YMg₂Rh₂ [P4/mbm] | r2SCAN | number of 4d electrons per yttrium atom in filled states 2.3 | occupied Y 4d band centre relative to E_F -2.28 eV | number of 4d electrons per rhodium atom in filled states 8.8 | occupied Rh 4d band centre relative to E_F -2.11 eV
VWCo₂Sb₂ [P-4m2] | MACE-MPA-0 (machine-learned potential) | wavenumber of the lowest-lying optical phonon at the Brillouin zone centre (negative if imaginary) 77.62 cm-1